Calculated properties

r²SCAN run on Sr2Rh5Sn4 (space group Fmmm, no. 69) finished: width of the energy range where the principal components of Re ε differ in sign = 0.00 eV, average interband dielectric loss factor ε″ over the 800–2500 nm band = 33
r2SCAN+rVV10 run on Sc7NBr12 (space group R-3, no. 148) finished: spin polarization ratio at the Fermi level = 79 %
r²SCAN run on Sr2La2MgRu3O12 (space group P1, no. 1) finished: net magnetic moment μ = 0.30 μ_B/atom
GGA-PBEsol run on Y2Co4Si3P (space group P4mm, no. 99), uniaxial strain ε = -2% along [110] finished: density of states N(E) averaged over approximately EF ± 0.2 eV = 0.609 states/eV per atom, degree of spin polarisation around EF = 11.81 %, highest spin magnetic moment among all atomic sites = 0.228 Bohr magnetons, strain energy per atom = 4.146 meV atom⁻¹, uniaxial normal stress (compression negative) = -5.082 GPa
HSE run on BiCuOSe (bismuth copper selenium oxide) (space group P4/nmm, no. 129), inner-shell 3d5/2 electrons of Se atoms finished: core-level binding energy referenced to the VBM = 52.89 eV
r2SCAN+rVV10 and HSE06 run on VC10N2H8F3 (space group I222, no. 23) finished: static dielectric constant ε0 = 4.2
r²SCAN run on beta-cristobalite silicon dioxide (space group I-42d, no. 122), (110)-plane biaxial strain: +3% finished: wavenumber of the lowest-lying optical phonon at the Brillouin zone centre (negative if imaginary) = 114.5 1/cm
r2SCAN+U run on Cr(SeO3)F (space group P-1) finished: cv at 298 K = 0.568 J g⁻¹ K⁻¹
r2SCAN+U run on CsNa2MnO4 (space group I-42m, no. 121) finished: convex hull distance ΔE_hull = 30 meV atom⁻¹, density ρ = 3.75 g/cm^3
r²SCAN run on ErNi4P2 (space group P42/mnm, no. 136) finished: g(EF) = 0.69 per eV per atom
HSE run on Na2UF8 (space group I4/mmm, no. 139) finished: computed direct band gap = 4.67 eV, bandgap calculated with spin–orbit coupling (SOC) = 4.47 eV, computed minimum direct band gap with spin-orbit coupling = 4.53 eV
r2SCAN+rVV10 run on C3H5N2NaO4S (space group P21/c, no. 14) finished: average Na Bader charge = 0.90 e, average C Bader charge = 0.26 e, average O Bader charge = -1.39 e, average N Bader charge = -0.82 e, average H Bader charge = 0.40 e, average S Bader charge = 3.46 e